DFT results

formula  space group  theory  ΔE_coh (DMC − DFT) [eV/atom]
BaAl2As2O7  R32  diffusion Monte Carlo on cohesion (with LDA's fixed nodes, against r²SCAN)  0.00